r²SCAN+U+rVV10 gives monoclinic Ce2NiF10·8H2O (P21/c) a cell volume per atom of 8.8 Å³/atom.